{"compound": "Co2Fe2MnNi7", "space_group": "P2/m, monoclinic", "method": "PBEsol", "unit cell volume [Å³]": 127.6, "number of atoms in the cell": 12, "volume per atom [Å³]": 10.63}